Computed values

BaGd2S3 in C2/m, on the lattice of BaGd2Se3 by DFT (r2SCAN) → theoretical VBM–CBM gap 0.00 eV
GeSn11 in P31m by DFT (PBEsol) → ΔH_f 0.02 eV per atom
AgCu3O2 in R-3m, Ag(i) defect, defect formation energy minimized over growth conditions by r2SCAN with HSE06 band edges → ΔE_f(q = 0) with the Fermi energy at the VBM 1.75 eV
Nd2O2(O2) in C2/m, CB electrons by r2SCAN + SOC → largest ratio of power factor to scattering time at 300 K with a thermopower of at least 100 μV/K in magnitude 14 ×10¹⁰ W/(m K² s)
ZnMgSe (Zn content 81.25%)/ZnSe heterojunction (substrate: GaAs(001)) by HSE06 + SOC → electron barrier from Zn0.8125Mg0.1875Se into ZnSe -0.034 eV, hole barrier from Zn0.8125Mg0.1875Se into ZnSe -0.137 eV, theoretical bandgap of Zn0.8125Mg0.1875Se 2.490 eV, theoretical bandgap of ZnSe 2.318 eV
YLu2TaO7 in Cmcm by DFT (PBEsol) → electron effective mass 1.09 mₑ
VCoNiZn in F-43m by DFT (r2SCAN) → mean atomic volume 11.7 Å³ per atom
Cu2ZnSnSeS3 in P1, v(S) defect, Wyck. 1a, frac. coords. 0.34 0.38 0.23, most defect-favoring growth limit by r2SCAN with HSE06 band edges (remark: further charges may be stable) → ΔH_f (E_F = E_VBM + E_g/2) 1.26 eV